| crystal | space group | functional | result |
|---|---|---|---|
| monoclinic Li3Ge3P7 | P21/m | r²SCAN with spin–orbit coupling | VB spin splitting 0.00 meV; valence-band linear Rashba/Dresselhaus spin-splitting coefficient 0.00 eV Å; SOC-induced conduction-band spin splitting 0.00 meV; spin-splitting parameter α of the conduction band 0.00 eV Å |
| rhombohedral CsBrF2 | R-3m | HSE06 hybrid DFT | average volume per atom 32.2 Å3/atom |